{"compound": "monoclinic YMn3Zn9", "space_group": "C2/m, #12", "method": "SevenNet-0 (machine-learned potential)", "remark": "not the ground state", "conventional cell volume (26 atoms) [Å³]": 400.9, "volume per atom [Å³]": 15.42}
{"compound": "Pd2Au4In3", "space_group": "C2/c", "method": "PBEsol", "conventional cell volume (Z = 4) [Å³]": 639.2}
{"compound": "tetragonal Ba2LaRh", "space_group": "P4/nmm, #129", "method": "r2SCAN", "conventional cell volume [Å³]": 346.6, "number of formula units Z": 2}
{"compound": "lonsdaleite-type Sn", "method": "PET-OMat-S (machine-learned potential)", "conventional cell volume [Å³]": 147.1, "number of atoms in the cell": 4}
{"compound": "tetragonal V2O5", "space_group": "P4/nmm, #129", "method": "r2SCAN+U", "conventional cell volume (14 atoms) [Å³]": 181.7}
{"compound": "trigonal InSnTaO6", "space_group": "P321, #150", "method": "r2SCAN", "conventional cell volume (Z = 3) [Å³]": 328.6}
{"compound": "cubic Cs2RbYF6", "space_group": "Fm-3m, #225", "method": "r2SCAN", "conventional cell volume [Å³]": 899.2, "number of formula units Z": 4, "volume per atom [Å³]": 22.48}
{"compound": "tetragonal YIn", "space_group": "P4/mmm, #123", "method": "r2SCAN", "conventional cell volume [Å³]": 52.72, "number of atoms in the cell": 2, "volume per atom [Å³]": 26.36}